## In2Se3 (indium(III) selenide) (No. 7)
DFT-r2SCAN results
cell volume: 273.7 Å³
number of formula units Z: 2
volume per atom: 27.37 Å³